We ran r²SCAN+SOC on mobile holes (h⁺) in SnCaSr (space group Pnma) (remark: The undoped crystal's own electrons and holes change the coefficient by 10 μV/K or more up to 10¹⁸ per cm³ at 600 K and up to 10¹⁹ at 900 K, and the second set's often at heavier doping and lower temperature too. Those values, of which some even have their sign reversed, hang on the gap, and on giving electrons and holes the same relaxation time. r2SCAN usually makes a gap too narrow. HSE06 gives these bands a gap of 0.64 eV) and found that its thermoelectric power at 600 K and a carrier density of 1e+18 cm⁻³ is 458 μV K⁻¹, its thermoelectric power at 600 K and a carrier density of 1e+19 cm⁻³ is 384 μV K⁻¹, its thermoelectric power at 600 K and a carrier density of 1e+20 cm⁻³ is 199 μV K⁻¹ and its thermoelectric power at 600 K and a carrier density of 1e+21 cm⁻³ is 76 μV K⁻¹.

We ran HISS on MgCuInTeS2 (space group Cm) and found that its computed band gap is 1.2 eV.

When mobile holes (h⁺) in BaSCNCl (space group P21/m) is calculated with r²SCAN+SOC, the peak τ-scaled power factor σS²/τ at 300 K is 15 ×10¹⁰ W/(m K² s), the peak τ-scaled power factor σS²/τ at 600 K is 28 ×10¹⁰ W/(m K² s) and the peak τ-scaled power factor σS²/τ at 900 K is 32 ×10¹⁰ W/(m K² s).

When lawsonite (CaAl2Si2O7(OH)2·H2O) (space group Pnma) is calculated with DFT (r2SCAN), the electric field gradient V_zz at Ca is -1.42 ×10²¹ V/m², the electric field gradient asymmetry η at the calcium nucleus is 1, the magnitude of C_Q(Ca) is 1.40 MHz and the highest nuclear quadrupole resonance frequency of calcium is 0.268 MHz.

When CuYBaTe2Se (space group Cmcm) (calculated at 300 K) is calculated with r²SCAN+rVV10, the cubic-to-harmonic force ratio in percent at classical thermal displacements is 21, the four-phonon scattering as a percentage of all scattering of heat-carrying phonons is 11 and the coherences' conductivity κ_C as a percentage of total lattice thermal conductivity is 9.

We ran r²SCAN shifted to the HSE06 gap+SOC on Ba3BiB3O9 (space group R-3) and found that its energy at which direct absorption first reaches 1 per micrometre is 3.95 eV, its computed optical absorption onset relative to E_g is 0.01 eV, its energy at which direct absorption first reaches 10 per micrometre is 4.18 eV, its α_dir(589 nm) is 0.00 per μm and its ideal PCE at 0.5 μm absorber thickness (direct transitions only) is 0.0 %.

When Na3POS3 (space group Cmc21) (at 300 K) is calculated with DFT (r2SCAN), the lattice thermal conductivity of a polycrystal with 100 nm grains is 0.93 W/mK, the lattice contribution to the thermal diffusivity is 0.66 mm²/s and the isochoric heat capacity per unit volume is 1.74 MJ/(m³ K).

When Y3Mg2Ag3 (space group Immm) is calculated with DFT (r2SCAN), the reflectance (λ = 450 nm) is 49 %, the reflectance (λ = 550 nm) is 61 %, the reflectance (λ = 633 nm) is 63 % and the reflectance (λ = 650 nm) is 63 %.

When Li2PdO6H6 (space group P-3) is calculated with r²SCAN+rVV10, the electric field gradient V_zz at Li is 0.028 ×10²¹ V/m², the electric field gradient asymmetry η at the lithium nucleus is 0.00, the magnitude of C_Q(Li) is 0.027 MHz, the highest nuclear quadrupole resonance frequency of lithium is 0.014 MHz, the electric field gradient V_zz at O is -12.8 ×10²¹ V/m² and the electric field gradient asymmetry η at the oxygen nucleus is 0.69.

We ran DFT (r2SCAN) on LaBS3 (space group Pna21) and found that its lanthanum phonon band centre is 103 1/cm, its boron phonon band centre is 625 1/cm and its sulfur phonon band centre is 245 1/cm.

We ran DFT (r2SCAN) on the (001) surface plane of Sn4CuPtLa2 (space group Amm2) (Sn termination above La) and found that its E_vac − E_F is 4.7 eV.

When V2MgSe4 (space group C2/m) is calculated with DFT (r2SCAN), the m_n* at 10° to the bc-plane normal is 1.6 m₀, the electron effective mass m_e* at 10° from c is 3.3 m₀ and the conduction-band effective mass along b is 3.3 m₀.

We ran HSE06+D3 on monobromosilane (space group Cmc21) (at 1 GPa) and found that its longest Br–X distance (X = first-shell neighbor) is 2.240 Å and its relative volume change is -11.81 %.

When the (001) surface plane of double perovskite IrLuSr2O6 (2 O termination above LuIr) is calculated with DFT (r2SCAN), the E_vac − E_F is 4.0 eV.

We ran BEEF-vdW on a freestanding sheet of VMo2Se5Te (space group Cm) (1 layer thick) (remark: doubtful: it includes the strain energy of another functional's geometry) and found that its ΔH_f is -0.5 eV atom⁻¹.

We ran B3LYP on AlIn3PAs3 (space group Pmm2) and found that its lowest zone-center optical phonon frequency (negative if imaginary) is 53.63 1/cm.

We ran DFT (r2SCAN) on CuPt2Rh (space group R-3m) and found that its magnitude of the spin contribution to the rhodium magnetic moment in the presence of SOC is 0.40 Bohr magnetons and its total m_s (with SOC) is 0.61 μB per formula unit.

When interstitial Zr in Hf7ZrO16 (space group P-1) is calculated with r²SCAN with HSE06 band edges (remark: further charges may be stable), the ZPL (h⁺ capture at q = +3) is 2.94 eV, the Franck–Condon shift for hole capture at charge +3 is 0.87 eV, the mean energy of the phonons coupled to hole capture by a centre of charge +3 is 69 meV, the lower-bound Huang-Rhys factor for capture of a hole by the defect with charge +3 is 12.5 and the E_em (radiative h⁺ capture, initial charge +3) is 2.07 eV.

We ran DFT (r2SCAN) on Mg2BaSi2 (space group I4/mmm) and found that its one-dimensional rms displacement of Ba atoms at 0 K is 0.039 Å, its one-dimensional rms displacement of Mg atoms at 0 K is 0.059 Å and its one-dimensional rms displacement of Si atoms at 0 K is 0.054 Å.

When Sn2Mg4Ca (space group P42/mnm) is calculated with DFT (r2SCAN), the elastic stiffness C11 is 74.6 GPa, the elastic stiffness C12 is 23.9 GPa, the elastic stiffness C13 is 25.5 GPa, the elastic stiffness C33 is 95.9 GPa, the elastic stiffness C44 is 24.7 GPa and the elastic stiffness C66 is 14.5 GPa.

We ran SevenNet-0 (machine-learned potential) on Ga3Co2Fe (space group P4/mmm) (remark: without LO-TO splitting) and found that its ω_max(Γ) is 222 1/cm.

We ran DFT (r2SCAN) on cobalt arsenide sulfide (space group Pmn21) (calculated at 600 K) and found that its frequency at 50% cumulative lattice thermal conductivity for 100 nm grains is 128 1/cm and its frequency at 90% cumulative lattice thermal conductivity for 100 nm grains is 249 1/cm.

When Au2Co2Mo (space group P-3m1) is calculated with EAM (force field), the G_H is 35.84 GPa, the Young's modulus E in the Hill approximation is 99.72 GPa, the c11 is 211.2 GPa, the c12 is 140.1 GPa, the c13 is 110.2 GPa and the c33 is 233.1 GPa.

When Ta2ZrTe6 (space group C2/m) is calculated with r²SCAN+rVV10, the Te 5p electron count per atom (filled states) is 4.2 and the occupied Te 5p band centre relative to E_F is -3.20 eV.